{"compound": "Si3 Sn1 Zr2", "space_group": "C222₁, no. 20", "method": "DFT-r2SCAN", "total magnetic moment [μB per formula unit]": 0.00}
{"compound": "Na₂Cu(SO₄)₂·2H₂O", "space_group": "P2₁/c, no. 14", "method": "DFT-r2SCAN", "remark": "the magnetic order is undecided", "total magnetic moment [μB per formula unit]": 1.00}
{"compound": "P4 Sr3 W1", "space_group": "P4̄2₁c, no. 114", "method": "DFT-r2SCAN", "total magnetic moment [μB per formula unit]": 0.00}
{"compound": "GdLaPd4", "space_group": "F-43m", "method": "DFT-PBE", "remark": "another spin order may be lower", "total magnetic moment [μB per formula unit]": 6.99}
{"compound": "Gd2 Ge1 O5", "space_group": "P2₁/c, no. 14", "method": "DFT-r2SCAN", "remark": "the magnetic order is undecided", "total magnetic moment [μB per formula unit]": 0.00}
{"compound": "Bi5 Cu2 O12", "space_group": "C2/m, no. 12", "method": "DFT-r2SCAN", "total magnetic moment [μB per formula unit]": 5.00}
{"compound": "C4 Mg1 Si4", "space_group": "P6̄m2, no. 187", "method": "DFT-r2SCAN", "total magnetic moment [μB per formula unit]": 0.00}
{"compound": "Co4 Li3 O8 Sb1", "space_group": "C2/m, no. 12", "method": "PBE+U", "total magnetic moment [μB per formula unit]": 0.00}